* orthorhombic BeNiW(103) surface [Imma], no spin: r2SCAN meta-GGA surface energy γ 3.32 J m-2
* monoclinic CuHf4Si4(001) surface [C2/m], terminated by HfSi over HfSi and Cu: r2SCAN meta-GGA surface energy γ 2.00 J m-2
* orthorhombic Zn2SiO4 (zinc silicate) [Imma], (110) surface: r2SCAN meta-GGA surface energy γ 0.91 J m-2
* trigonal HfZn4Te6(0001) surface [P-3m1]: r2SCAN meta-GGA surface energy γ 0.03 J m-2
* trigonal Al6Au3Co(11-20) surface [P3m1], 4.2 Å film: BEEF-vdW (remark: doubtful: it includes the strain energy of another functional's geometry) surface energy γ 1.09 J m-2
* rhombohedral MgLiH3(11-20) surface [R-3], 5.0 Å film: LAK (remark: doubtful: it includes the strain energy of another functional's geometry) surface energy γ 0.58 J m-2
* NiAsO3 [P1], (10-1) surface: r2SCAN meta-GGA (remark: may be polar) surface energy γ 0.86 J m-2
* monoclinic Sn2Zn2As3P(100) surface [C2]: r2SCAN+rVV10 surface energy γ 0.88 J m-2
* hexagonal Al9Ni2Sr(20-21) surface [P6/mmm], terminated by NiAl over 2 Al: r2SCAN meta-GGA surface energy γ 1.00 J m-2
* rhombohedral Hf4ScN5(10-110) surface [R-3m], terminated by Hf4ScN5 over Hf4ScN5: r2SCAN meta-GGA surface energy γ 1.64 J m-2
* Y4PtAl [F-43m], (311) surface: r2SCAN meta-GGA surface energy γ 1.20 J m-2
* Li4Be3O5 [Imm2], (101) surface: r2SCAN meta-GGA surface energy γ 1.06 J m-2
* tetragonal Al4Co3Mn(110) surface [P4/mmm], 10.0 Å film: DFT (PBEsol) surface energy γ 2.34 J m-2
* CdGa6As4Se4 [P-42m], (102) surface: r2SCAN+rVV10 surface energy γ 0.71 J m-2
* ThHf2Fe9 [R3m], (01-15) surface: r2SCAN meta-GGA surface energy γ 2.07 J m-2
* Hg4Te3S [P-43m], (331) surface: r2SCAN meta-GGA surface energy γ 0.20 J m-2
* tetragonal CuAg3(100) surface [P4/nmm], 8.5 Å film: HSE06 hybrid DFT (remark: doubtful: it includes the strain energy of another functional's geometry) surface energy γ 1.01 J m-2
* hexagonal Sn2Ga3FeSc3(10-10) surface [P-62m], 6.0 Å film: HSE06 hybrid DFT (remark: doubtful: it includes the strain energy of another functional's geometry) surface energy γ 1.04 J m-2
* orthorhombic Pt4Y3Si4(121) surface [Immm]: r2SCAN meta-GGA surface energy γ 1.26 J m-2
* monoclinic LiSO3Cl (lithium chlorosulfonate) [C2/m], (111) surface: r2SCAN meta-GGA surface energy γ 0.11 J m-2
* hexagonal CuPdBa(10-11) surface [P-6m2]: DFT-LDA surface energy γ 0.76 J m-2
* orthorhombic ZnMg2Se2S(110) surface [Cmc2_1]: r2SCAN meta-GGA surface energy γ 0.48 J m-2
* SrAl4O7 [C2/c], (110) surface, ending in AlO over O: r2SCAN meta-GGA surface energy γ 1.55 J m-2
* orthorhombic InLaBa2Te5(100) surface [Cmc2_1], terminated by InLaBa2Te5 over InLaBa2Te5: r2SCAN+rVV10 surface energy γ 0.74 J m-2
* trigonal Mg3YCaLiN4(11-20) surface [P3m1]: r2SCAN+rVV10 surface energy γ 1.92 J m-2
* tetragonal AlZn5Ag4(110) surface [P4/mmm], 7.9 Å film: PET-OMat-S (machine-learned potential) surface energy γ 0.85 J m-2
* monoclinic GeSiSe3(201) surface [C2/m]: r2SCAN+D4 surface energy γ 0.24 J m-2
* cubic Mg2Sc6N(110) surface [Fm-3m]: r2SCAN meta-GGA surface energy γ 1.50 J m-2
* tetragonal CoB (cobalt monoboride) [I4_1/amd], (110) surface, 4.1 Å film: PET-OMAD-S (machine-learned potential) surface energy γ 2.41 J m-2
* BeWN2 [P63mc], (10-10) surface: r2SCAN meta-GGA surface energy γ 2.49 J m-2
* Ba2IrO4 [I4/mmm], (001) surface, ending in O over Ba: r2SCAN meta-GGA surface energy γ 0.42 J m-2
* Sr7Bi2F10 [I4/mmm], (103) surface: r2SCAN meta-GGA surface energy γ 0.58 J m-2